Computed values

- GaInTe3 in #9: G₀W₀@r2SCAN, before the exciton theoretical G0W0 band gap without excitonic effects 1.63 eV